First-principles data

Task: estimate the DFT (r2SCAN) result for ScRu2Sn (Fm-3m).
Answer: closest Ru–Sn contact distance 2.76 Å and closest Sc–Ru contact distance 2.76 Å

Task: estimate the DFT (r2SCAN) result for HfZrNi4Ga2 (P-6m2).
Answer: N(EF) with SOC 0.60 per eV per atom